Calculated properties

Compound; Space group; Case; Method; Cubic forces at classical thermal displacements percent of harmonic; Four phonon percent of heat carrying phonons scattering; Tunnelling percent of conductivity
α-BeSO₄; -; temperature: 300 K; r2SCAN meta-GGA; 12; 25; 1
Ba₂SrBi₂; No. 36; temperature: 300 K; r2SCAN+rVV10; 20; 9; 13